Simulation summary

Within r²SCAN, PmZn₃P₃ (#194) (remark: 4f levels left out) is found to have an energy above hull (E_hull) of 0.0 meV per atom and a ρ of 5.18 g/cm³.